PET-OMat-S (machine-learned potential) predicts that CrAu₂ (Pnma) has a volume of the unit cell (Z = 4) of 205.9 Å³.
PBEsol gives ZnSiO₃ (R3c) a volume of the unit cell (hexagonal axes, Z = 6) of 253.1 Å³ and a volume per atom of 8.438 Å³.
PBEsol+D3(BJ) gives Na2Te (Fm-3m) a volume of the unit cell of 358.1 Å³ and a number of formula units Z of 4.
r2SCAN predicts that SrCu₂Zn₂ (I4/mmm) has a volume of the unit cell (Z = 2) of 186.4 Å³ and a volume per atom of 18.64 Å³.
r2SCAN gives Ta₂VSi₂ (P4/mbm) a volume of the unit cell (Z = 2) of 148.4 Å³.
r2SCAN predicts that GeF3 (Fm-3m) has a volume of the unit cell of 522.2 Å³ and a number of formula units Z of 8.
r2SCAN+rVV10 gives C₁₀H₁₂Br₂O₂ (P-1) a volume of the unit cell of 528.3 Å³ and a number of formula units Z of 2.
optB88-vdW predicts that sylvanite AgAuTe₄ has a volume of the unit cell of 347.5 Å³, a number of atoms in the cell of 12 and a volume per atom of 28.96 Å³.
r2SCAN gives BiZn₂O₂(PO₄) (Pnma) a volume of the unit cell (Z = 4) of 490.8 Å³.
vdW-DF-cx predicts that Sc₄PbAsTe₂ (P2/m) has a volume of the unit cell (Z = 1) of 190.7 Å³.
r2SCAN predicts that CuNi2In2 (P-3m1) has a volume of the unit cell of 79.06 Å³ and a number of formula units Z of 1.
PBE predicts that ZrSiO4 (F-43m) has a volume of the unit cell (24 atoms) of 569.9 Å³.